Rh2CuAl3 in P-3m1 by r²SCAN → unit-cell volume (Z = 1) 79.17 Å³
Ba4Bi2O in I4mm by r2SCAN+rVV10 → volume of the conventional unit cell 519.1 Å³, number of formula units Z 2
CuTaO₃ in C2/m by r²SCAN → unit cell volume (Z = 8) 549.6 Å³
Ca₂Bi₂Se₅ in P3̄m1 by r2SCAN+rVV10 → cell volume 249.8 Å³, number of formula units Z 1
FrTaCl₆ in C2/c by r2SCAN+rVV10 → unit-cell volume (Z = 4) 927.0 Å³
NdVO₃ in Pm3̄m by SevenNet-l3i5 (machine-learned potential) → cell volume 60.65 Å³, number of atoms in the cell 5
ordered Ba₀.₅Sr₀.₅HfO₃ in Fm3̄m by rSCAN → volume of the unit cell 563.7 Å³, number of atoms in the cell 40
Ta2SiTe2 in R3m by PBEsol → unit-cell volume (hexagonal axes, Z = 3) 329.1 Å³
YPtAuZn in F4̄3m by r2SCAN+rVV10 → cell volume 294.2 Å³, number of formula units Z 4, volume per atom 18.39 Å³
RbBaHgBi in F4̄3m by r²SCAN → unit cell volume (16 atoms) 625.9 Å³
Pb₃Bi₂S₆ in Cmcm by r2SCAN+D3 → volume of the unit cell 1132 Å³, number of atoms in the cell 44, volume per atom 25.73 Å³
Ca₁₅Sn(CN₂)₁₆ in R3̄m by B3LYP → unit cell volume (hexagonal axes, 192 atoms) 2884 Å³
PrW₄Si₂ in Cmmm by r²SCAN → volume of the conventional unit cell 260.5 Å³, number of formula units Z 2
KSb₄O₆I in P6/mmm by r²SCAN → unit cell volume (Z = 1) 276.6 Å³
9R-BaGeO3 in R-3m by r²SCAN → cell volume V (hexagonal axes, 45 atoms) 587.7 Å³
Fe3CoP8 in P2/m by r²SCAN → cell volume V 151.8 Å³, number of atoms in the cell 12
MgLaY in I4mm by PBEsol → unit cell volume (Z = 2) 179.7 Å³
anti-CdI2-type Ti₂O in P3̄m1 by PBEsol+U → unit cell volume (3 atoms) 37.27 Å³
GeIrO4 in R-3m by r²SCAN → unit-cell volume (hexagonal axes) 211.3 Å³, number of atoms in the cell 18
LiHg₁₀MoSe₄S₈ in P1 by r2SCAN+rVV10 → conventional cell volume (24 atoms) 625.2 Å³
NbPd₁₅Sn₄ in P4/mmm by r²SCAN → volume of the conventional unit cell 317.4 Å³, number of formula units Z 1
romarchite (SnO) by r2SCAN+D3(BJ) → conventional cell volume 68.89 Å³, number of atoms in the cell 4
WRu3 in P63/mmc by vdW-DF-cx → unit cell volume 111.6 Å³, number of atoms in the cell 8, volume per atom 13.95 Å³
In₂VO₄(AsO₄) in Pmc2₁ by r²SCAN → cell volume V 324.7 Å³, number of formula units Z 2, volume per atom 13.53 Å³